Calculations on Al2 Ca1 O12 Ru2 Sr3 (No. 134) with r2SCAN yield a total magnetic moment of 0.00 μB/formula unit.
With r2SCAN, we obtain for B1 Co1 Fe1 (No. 127) a total magnetic moment of 3.73 μB/formula unit.
With HSE06, we obtain for Co1 Cu1 Ni2 Pt4 (No. 99) a total magnetic moment of 5.80 μB/formula unit.
With PBE, we obtain for As2 Sc1 Y2 (No. 127) a total magnetic moment of 0.00 μB/formula unit.
With r2SCAN, we obtain for Zr3Pd3Ga2Te (P3m1) a total magnetic moment of 0.00 μB/formula unit.
Calculations on Al1 Be1 Ni2 (No. 225) with r2SCAN yield a total magnetic moment of 0.00 μB/formula unit.
Calculations on TiTa3C (P2/m) with r2SCAN (remark: the magnetic order is undecided) yield a total magnetic moment of 0.13 μB/formula unit.
With PBE, we obtain for Au1 Cu1 In8 Mn2 (No. 89) a total magnetic moment of 0.25 μB/formula unit.